| formula | space group | method | enthalpy of formation [eV per atom] |
|---|---|---|---|
| Ba$_3$SbBr$_3$ | Pm$\bar{3}$m | r2SCAN+rVV10 | -2.07 |
| Cu3MgS8 | C2/m | r2SCAN | -0.38 |
| LaIrSi | I4$_1$md | r2SCAN | -1.03 |
| LiCaCl$_3$ | Cmc2$_1$ | PBE | -2.17 |
| RbTh$_2$Se$_6$ | Immm | r2SCAN | -1.71 |
| ordered In$_2$Ge$_{0.5}$Si$_{0.5}$S$_2$ | P$\bar{3}$m1 | HSE06 | -0.51 |
| Gd$_3$CuO$_6$ | P$\bar{1}$ | r2SCAN | -2.97 |
| LuTiO$_3$ | R32 | r2SCAN | -3.41 |
| LaPdGe | Imm2 | r2SCAN | -1.00 |
| ordered Na$_{0.5}$Li$_{0.5}$BF$_4$ | P$\bar{3}$m1 | PBE | -2.94 |
| K$_7$Ni$_4$S$_2$Cl$_6$ | Cmmm | r2SCAN | -1.57 |
| BaMg$_2$BiAs | C2/m | LDA | -0.80 |